Ir$_2$Si (space group No. 189) was studied in r2SCAN, where its M$_{tot}$ equals 0.00 μB per formula unit.
BiRb$_2$F$_5$ (space group No. 99) was studied in r2SCAN, where its M$_{tot}$ equals 0.00 μB per formula unit.
Within r2SCAN, RbOCN (space group No. 99) is found to have a M$_{tot}$ of 0.00 μB per formula unit.
KGd2AgS4 (space group Cmcm) was studied in r2SCAN, where its M$_{tot}$ equals 0.00 μB per formula unit.
Within r2SCAN, Hf$_4$Sc$_3$N$_8$ (space group No. 12) is found to have a M$_{tot}$ of 0.00 μB per formula unit.
tetragonal europium cobalt arsenide EuCo₄As₃ (space group P4/mmm, #123) was studied in HSE06 (remark: another spin order may be lower), where its M$_{tot}$ equals 6.91 μB per formula unit.
orthorhombic erbium molybdenum boride ErMoB₄ (space group Pbam, #55) was studied in r2SCAN (remark: 4f moments left out), where its M$_{tot}$ equals 0.00 μB per formula unit.
Within PBE, Li$_3$Ge (space group No. 225) is found to have a M$_{tot}$ of 0.00 μB per formula unit.
Within r2SCAN+rVV10, CdCs$_2$GeTe$_4$ (space group No. 70) is found to have a M$_{tot}$ of 0.00 μB per formula unit.
Cu$_3$AgNi (space group No. 160) was studied in LDA, where its M$_{tot}$ equals 0.12 μB per formula unit.
Within r2SCAN+rVV10, SnNb$_2$C MAX phase is found to have a M$_{tot}$ of 0.00 μB per formula unit.
Within PBEsol+SOC, NiCoCl$_6$ (space group No. 162) (remark: another spin order may be lower) is found to have a M$_{tot}$ of 1.00 μB per formula unit.
Within r2SCAN+rVV10, Mo$_3$SnSiN$_5$ (space group No. 147) is found to have a M$_{tot}$ of 0.00 μB per formula unit.
RaO$_2$ (space group No. 139) was studied in r2SCAN, where its M$_{tot}$ equals 0.00 μB per formula unit.
CsCl-type AlLi was studied in r2SCAN, where its M$_{tot}$ equals 0.00 μB per formula unit.
trigonal S₂Se₂VW (space group P3m1, #156) was studied in vdW-DF-cx (remark: another spin order may be lower), where its M$_{tot}$ equals 0.80 μB per formula unit.
Ga2AlSbTe6 (space group Cm) was studied in r2SCAN+rVV10, where its M$_{tot}$ equals 0.00 μB per formula unit.
Ba$_2$H$_2$Te (space group No. 139) was studied in r2SCAN, where its M$_{tot}$ equals 0.00 μB per formula unit.
Within HSE06, NiRh$_2$Cs$_2$S$_4$ (space group No. 69) (remark: another spin order may be lower) is found to have a M$_{tot}$ of 2.00 μB per formula unit.
Within r2SCAN, MgIn2Se4 (space group P-1) is found to have a M$_{tot}$ of 0.00 μB per formula unit.
PtY$_2$Te$_2$ (space group No. 166) was studied in r2SCAN+rVV10, where its M$_{tot}$ equals 0.00 μB per formula unit.
PdPtMn$_2$ (space group No. 123) was studied in r2SCAN+rVV10 (remark: not the ground state), where its M$_{tot}$ equals 9.16 μB per formula unit.
Rh$_6$MnV$_3$ (space group No. 11) was studied in r2SCAN, where its M$_{tot}$ equals 0.00 μB per formula unit.
Within r2SCAN, Al$_4$Mn$_3$Si$_2$ (space group No. 5) is found to have a M$_{tot}$ of 0.69 μB per formula unit.
Within PBEsol, L12 Zn$_3$Mn (space group No. 221) (remark: not the ground state) is found to have a M$_{tot}$ of 2.36 μB per formula unit.
Within HISS, MnSn$_2$Se$_3$S$_3$ (space group No. 8) (remark: another spin order may be lower) is found to have a M$_{tot}$ of 3.00 μB per formula unit.
Zr5Co5Bi3 (space group R3m) was studied in r2SCAN, where its M$_{tot}$ equals 2.01 μB per formula unit.
SnSiO$_3$ (space group No. 13) was studied in HSE06, where its M$_{tot}$ equals 0.00 μB per formula unit.
Within r2SCAN, ZnGdSbO (space group No. 129) is found to have a M$_{tot}$ of 0.00 μB per formula unit.
Within r2SCAN+rVV10, VAu$_2$Sb (space group No. 59) is found to have a M$_{tot}$ of 0.01 μB per formula unit.
Within HSE06, orthorhombic CdSO₄ (anhydrous cadmium sulfate) (space group Cmcm) is found to have a M$_{tot}$ of 0.00 μB per formula unit.
Within LDA, Ga$_2$IrLi (space group No. 225) is found to have a M$_{tot}$ of 0.00 μB per formula unit.